DFT results

r2SCAN meta-GGA gives pyrite-type GeN2 (+1% isotropic strain within the (001) plane) an electron band mass of 0.51 m_e.
r2SCAN meta-GGA gives lanthanum aluminum uranium oxide (LaAlUO6) (space group P-31c, #163) an electron band mass of 39.00 m_e.
r2SCAN meta-GGA gives B2Ca3N4 (space group Cmce, #64) an electron band mass of 0.48 m_e.
r²SCAN+rVV10 gives tetrafluoromethane (space group Cmc21, #36) (at p = 1 GPa) an electron band mass of 0.66 m_e.